Calculated properties

compound, space group, theory, remark, result
La2SnSi2, No. 65, r2SCAN meta-GGA, elastically unstable, C11 122 GPa; C12 38.6 GPa; C13 66.4 GPa; C22 105 GPa; C23 32.3 GPa; C33 114 GPa
NiCu4Zn4, No. 139, r2SCAN meta-GGA, -, C11 222 GPa; C12 72.6 GPa; C13 135 GPa; C33 164 GPa; C44 86.5 GPa; C66 18.8 GPa
Y4BS3, No. 65, r2SCAN meta-GGA, -, C11 168 GPa; C12 34.0 GPa; C13 69.7 GPa; C22 203 GPa; C23 32.0 GPa; C33 173 GPa
C4H6N10, No. 14, r2SCAN+rVV10, -, C46 17.2 GPa
GaPSe3S, No. 1, r2SCAN+rVV10, -, C45 -0.6 GPa; C46 0.2 GPa; C56 1.6 GPa
Sr3Ni2Ge4, No. 12, r2SCAN meta-GGA, -, C46 -3.5 GPa
TaIrS4, No. 31, r2SCAN+rVV10, -, C44 4.3 GPa; C55 17.7 GPa; C66 57.8 GPa
ZnNiRhO4, No. 74, r2SCAN+U, -, C44 75.9 GPa; C55 69.6 GPa; C66 43.2 GPa
La4CoRh, No. 12, r2SCAN meta-GGA, -, C44 15.6 GPa; C55 14.4 GPa; C66 10.0 GPa; C15 -5.8 GPa; C25 2.9 GPa; C35 -8.4 GPa
PtSn2, No. 58, r2SCAN meta-GGA, -, C44 21.5 GPa; C55 43.9 GPa; C66 60.8 GPa
Zr3InC2 MAX phase, -, r2SCAN meta-GGA, -, C11 317 GPa; C12 77.0 GPa; C13 69.9 GPa; C33 260 GPa; C44 90.0 GPa
Cu6MgO8, No. 225, r2SCAN meta-GGA, -, C11 206 GPa; C12 120 GPa; C44 37.3 GPa
CaSn3S4, No. 65, r2SCAN meta-GGA, -, C44 19.9 GPa; C55 60.0 GPa; C66 20.3 GPa
MnCuZn2, No. 225, r2SCAN meta-GGA, -, C11 123 GPa; C12 109 GPa; C44 94.9 GPa
NaMn3(HPO4)2(PO4), No. 15, r2SCAN+U, -, C44 34.6 GPa; C55 47.3 GPa; C66 39.3 GPa; C15 1.6 GPa; C25 2.5 GPa; C35 -9.2 GPa
ScRh3Sn2, No. 164, r2SCAN meta-GGA, elastically unstable, C11 242 GPa; C12 144 GPa; C13 103 GPa; C33 237 GPa; C44 -1.5 GPa; C14 -19.8 GPa
La2Pd4As3P, No. 115, r2SCAN meta-GGA, -, C11 172 GPa; C12 88.3 GPa; C13 94.3 GPa; C33 185 GPa; C44 47.4 GPa; C66 31.9 GPa
K2U3O8(IO3)4, No. 2, r2SCAN meta-GGA, -, C45 -0.7 GPa; C46 0.9 GPa; C56 -4.8 GPa
Ta6CoGa2, No. 189, r2SCAN meta-GGA, -, C11 346 GPa; C12 126 GPa; C13 164 GPa; C33 293 GPa; C44 115 GPa
HgV2(P2O7)2, No. 2, r2SCAN+U, -, C11 148 GPa; C12 59.2 GPa; C13 45.7 GPa; C22 177 GPa; C23 62.0 GPa; C33 101 GPa
La2PdAl3, R-3m, r2SCAN meta-GGA, -, C11 135 GPa; C12 45.3 GPa; C13 54.8 GPa; C33 136 GPa; C44 41.6 GPa; C14 -6.9 GPa
LaAgZn11, No. 12, r2SCAN meta-GGA, -, C46 1.1 GPa
CaSn(AsO4)2, No. 12, r2SCAN meta-GGA, -, C44 59.7 GPa; C55 49.3 GPa; C66 32.8 GPa; C15 -24.3 GPa; C25 -14.7 GPa; C35 -11.2 GPa
SrCaSiO4, No. 11, r2SCAN meta-GGA, -, C46 -9.3 GPa
cryolite-type Na3YCl6, -, r2SCAN+rVV10, -, C46 0.0 GPa
Co2Ni5, No. 15, r2SCAN meta-GGA, -, C11 322 GPa; C12 146 GPa; C13 200 GPa; C22 365 GPa; C23 145 GPa; C33 324 GPa
LaAl2B28, No. 1, r2SCAN meta-GGA, -, C44 213 GPa; C55 199 GPa; C66 213 GPa; C14 -15.4 GPa; C15 -19.1 GPa; C16 16.9 GPa
Ba2CuSb2, No. 12, r2SCAN+rVV10, -, C11 73.4 GPa; C12 20.7 GPa; C13 25.0 GPa; C22 87.6 GPa; C23 25.3 GPa; C33 73.7 GPa
NbMo2Si6, No. 21, r2SCAN meta-GGA, -, C44 155 GPa; C55 161 GPa; C66 168 GPa
Ca6Si2NF, No. 225, r2SCAN meta-GGA, -, C11 122 GPa; C12 22.1 GPa; C44 45.6 GPa
LaP2, P21/c, r2SCAN meta-GGA, -, C44 46.2 GPa; C55 53.2 GPa; C66 44.8 GPa; C15 -0.7 GPa; C25 -9.4 GPa; C35 16.8 GPa
HfCrMn, No. 74, r2SCAN meta-GGA, -, C44 75.5 GPa; C55 78.5 GPa; C66 77.9 GPa